DFT results

compound	space group	method	result
MgAl	C2/m, no. 12	DFT (r2SCAN)	cell volume V (Z = 4) 151.5 Å³
ZnAl4TcS8	Cm, no. 8	r2SCAN+rVV10	unit cell volume 985.6 Å³; number of formula units Z 4
In	Fm-3m, no. 225	DFT-PBE	unit cell volume 109.8 Å³; number of atoms in the cell 4
Rb2FeI4	P21/m, no. 11	r2SCAN+rVV10	conventional cell volume 592.6 Å³; number of atoms in the cell 14